Simulation summary

Crystal & Symmetry & System & Method & Remark & Result \\
\hline
monolayer phosphorene on IrTe2 & - & - & r²SCAN+rVV10 with HSE06 band edges & this method failed a lab check: a barrier's change between two contacts, against spectra & electron barrier 1.07 eV; hole barrier 0.448 eV \\
Li4Sr3Ge2N6 & C2/m & free holes & r²SCAN with spin–orbit coupling & - & highest power factor over relaxation time (300 K) 13 ×10¹⁰ W/(m K² s); highest power factor over relaxation time (600 K) 27 ×10¹⁰ W/(m K² s); highest power factor over relaxation time (900 K) 39 ×10¹⁰ W/(m K² s) \\